r2SCAN predicts that rhombohedral LaCr₄Se₈ (R3̄m, No. 166) (temperature: 300 K) has a median speed (heat carriers along the worst direction) of 1.3 km/s and a median lifetime (heat carriers along the worst direction) of 22 ps.
r2SCAN gives Ag5ZnGa8 (I-4) a nearest neighbours (Zn–Ga) of 2.64 Å, a nearest neighbours (Ga–Ga) of 2.65 Å and a nearest neighbours (Ag–Ga) of 2.68 Å.